r2SCAN with HSE06 band edges predicts that Ni on Mg's site in BaMg3(CO3)4 (space group R32) (remark: further charges may be stable) has an unpaired-electron count n_unp at a net charge of 0 of 2 and an unpaired-electron count n_unp at a net charge of -1 of 1. DFT (r2SCAN) predicts that SrCPH6I3 (space group Pm) has a C 2p orbital occupancy per atom of 3.6, a P 3p orbital occupancy per atom of 2.9, a H 1s orbital occupancy per atom of 0.7, a band center ε_1s − E_VBM of occupied H states of -6.15 eV, an I 5p orbital occupancy per atom of 5.8 and a band center ε_5p − E_VBM of occupied I states of -0.93 eV. EAM (force field) gives Mg2PdAu8 (space group C2/m, no. 12) (remark: without LO-TO splitting) a highest Γ-point phonon frequency of 303 cm⁻¹. r2SCAN+rVV10 predicts that EuCl2 (space group Pnma) has a Bader partial charge averaged over Eu sites of 1.60 e and a Bader partial charge averaged over Cl sites of -0.80 e. r2SCAN+rVV10 gives Y3HgTe2 (space group Immm, no. 71) an enthalpy of formation of -1.3 eV atom⁻¹. DFT (r2SCAN) gives defect chalcopyrite HgIn2Te4(101) a surface formation energy of 0.3 J/m². PET-OMat-S (machine-learned potential) gives AlB4N4P (space group R3m, no. 160) (+1.2% shear strain between [11-20] and [1-100]) (remark: without LO-TO splitting) a highest Γ-point phonon frequency of 1143 cm⁻¹. r2SCAN+rVV10 with HSE06 band edges gives Fm-3m PbS(100) on Imma SiB3(010) a hole barrier from PbS into SiB3 of 0.74 eV. SevenNet-l3i5 (machine-learned potential) predicts that Mn6BGe2 (space group P-62m, no. 189) (remark: doubtful: it relaxed to a cell whose proportions differ from the given one's by over 8%) has a mean atomic volume of 11 Å³/atom. DFT (r2SCAN) gives SrAuF4 (space group I4/mcm, no. 140) a phonon cutoff frequency of 480 cm⁻¹, an average phonon frequency ⟨ω⟩ of 210 cm⁻¹, a T_D derived from the average phonon frequency of 403 K, a largest gap in the vibrational density of states (VDOS) of 38 cm⁻¹, a vibrational energy at 0 K of 39.1 meV per atom and a specific isochoric heat capacity c_v at T = 298 K of 0.374 J g⁻¹ K⁻¹. DFT (r2SCAN) predicts that the 121Sb Mössbauer spectrum of Mg2SbH (space group P21/m, no. 11) has a Sb Mössbauer isomer shift with respect to InSb of 1.44 mm/s, a quadrupolar coupling constant at the Sb nucleus of 0.50 mm/s, a principal EFG component V_zz at the Sb site of -1.14 ×10²¹ V/m² and a (V_xx − V_yy)/V_zz at the Sb site of 0.91. r2SCAN+U predicts that BaFeIrO6 (space group P312) has a magnitude of the spin contribution to the iron magnetic moment in the presence of SOC of 3.82 μB and a magnitude of the spin contribution to the iridium magnetic moment in the presence of SOC of 0.60 μB. DFT (r2SCAN) predicts that SrCu3Se3 (space group R-3, no. 148) has a principal EFG component V_zz at the Sr site of -2.46 ×10²¹ V/m², a (V_xx − V_yy)/V_zz at the Sr site of 0.00, a Sr quadrupolar coupling constant C_Q (absolute value) of 18.2 MHz, a highest Sr NQR frequency of 3.03 MHz, a principal EFG component V_zz at the Cu site of 0.74 ×10²¹ V/m² and a (V_xx − V_yy)/V_zz at the Cu site of 0.84. DFT (r2SCAN) gives Nb2WFe (space group P4/mmm, no. 123) a principal EFG component V_zz at the Fe site of -1.48 ×10²¹ V/m² and a (V_xx − V_yy)/V_zz at the Fe site of 0.00. r2SCAN+rVV10 gives AgPoBr4 (space group Cccm) a N(E_F) with SOC of 0.13 per eV per atom. DFT (r2SCAN) predicts that SrLa2Ni (space group C2/m, no. 12) has a La 5d orbital occupancy per atom of 2.3, a normalized first moment of the occupied La 5d projected density of states about E_F of -1.49 eV, a La 4f orbital occupancy per atom of 0.1, a normalized first moment of the occupied La 4f projected density of states about E_F of -1.67 eV, a Ni 3d orbital occupancy per atom of 8.8 and a normalized first moment of the occupied Ni 3d projected density of states about E_F of -2.40 eV. DFT (r2SCAN) gives La2HfO5 (space group C2/c, no. 15) an optical permittivity ε_opt of 4.31, an ε_ion of 19.5, a refractive index (RI) of 2.08, a double refraction of 0.031, an electronic zero-frequency reflectivity R(0) of 0.122 and an electronic polarizability α_e of 15.3 Å³ per formula unit. DFT (r2SCAN) gives Sc29Ta8Ag38Al5 (space group I-42m, no. 121) an enthalpy of formation of -0.2 eV atom⁻¹. DFT (r2SCAN) gives CuAg8 (space group I4/mmm, no. 139) an abs. cross section per particle volume (small sphere in water, 400–700 nm) of 50 μm²/μm³ and an abs. cross section per particle volume (small sphere in water, 700–1350 nm) of 0.41 μm²/μm³. r2SCANh predicts that ScMg3Al5C6 (space group P31m, no. 157) (remark: without LO-TO splitting) has a highest Γ-point phonon frequency of 716 cm⁻¹. optB88-vdW gives a neutral Hf-site vacancy (site 2 of 2) in CaHf4S8 (space group R-3m, no. 166) (26-atom cell) a density of states within about 0.4 eV of the Fermi energy of 0.362 states/eV per atom. DFT (r2SCAN) gives NdCrGe3 (space group P63/mmc, no. 194) (remark: 4f moments left out) a d ln μ/d ln V of the magnetic moment μ of 1.43 and a bulk modulus of 81.0 GPa. DFT (r2SCAN) gives Gd2Si2O7 (space group P21/c) (at 300 K) a κ_L along a of 2.6 W/m-K, a b-direction phonon thermal conductivity k_ph of 3.0 W/m-K and a lattice part of the thermal conductivity along c of 2.8 W/m-K. DFT-LDA predicts that an atomically thin sheet of beta-TeI (2 layers) has a cleaving energy of 0.3 J/m².